First-principles data

Crystal; Space group; Functional; Remark; Ratio of bulk to shear moduli (K/G); Longitudinal wave velocity [km/s]; Sound velocity vT (shear mode) [km/s]; vm [km/s]; Debye temperature TD [K]; Minimum lattice thermal conductivity κ_min [W/(m K)]
Al1 Cu1 Pt1 Rh1; F-43m; DFT (r2SCAN); metallic, and in good metals electrons carry most of the heat; 2.71; 5.17; 2.57; 2.88; 363; 1.0
Au1 Cu1 F6; P2₁/c; DFT (r2SCAN); -; 1.18; 3.21; 2.03; 2.23; 279; 0.71
La3 O24 Y13; P1; DFT (r2SCAN); -; 2.39; 6.49; 3.36; 3.76; 449; 1.2
Mn1 N3 Sr2; P-1; DFT (r2SCAN); -; 1.90; 5.74; 3.19; 3.55; 425; 1.1
Ga2 Ir1 Sc4 Zn1; R-3m; DFT (r2SCAN); metallic, and in good metals electrons carry most of the heat; 1.99; 5.03; 2.76; 3.07; 349; 0.85
Sc6Si2PSe3; C2/m; DFT (r2SCAN); metallic, and in good metals electrons carry most of the heat; 1.50; 6.30; 3.75; 4.15; 453; 1.0
C₂₀H₁₂CuN₂O₄; C2/c; r2SCAN+rVV10; -; 3.99; 4.52; 1.96; 2.21; 296; 0.95
Cr1 Nb1 S5; P2₁/m; r2SCAN+rVV10; metallic, and in good metals electrons carry most of the heat; 1.45; 4.61; 2.76; 3.06; 343; 0.80